[PET-OMat (a learned potential that was trained on PBE), at its own relaxed structure and not DFT's] cubic TmPt3 (Pm-3m): unit cell volume (Z = 1) = 68.36 Å³
[rev-vdW-DF2] NbAl (Cmmm): unit cell volume (Z = 2) = 67.49 Å³
[r²SCAN+D3(BJ)] rhombohedral ordered Ge0.5Si0.5C (R3m): unit cell volume (hexagonal axes) = 138.8 Å³, number of atoms in the cell = 12
[PBEsol+D3(BJ)-ATM] monoclinic AuI (C2/m): unit-cell volume (8 atoms) = 253.3 Å³
[PBE] CoPdGeSi (P4mm): unit cell volume (4 atoms) = 54.82 Å³
[r²SCAN+rVV10] tetragonal WO3(N2O4) (P-42_1m): conventional cell volume (Z = 2) = 293.2 Å³, volume per atom = 14.66 Å³
[PET-OMAD-S (machine-learned potential)] In4GaSbAs4 (I-4m2): volume of the unit cell = 565.9 Å³, number of formula units Z = 2, volume per atom = 28.29 Å³
[PBEsol] TaSiC2 (P63mc): unit cell volume = 97.58 Å³, number of formula units Z = 2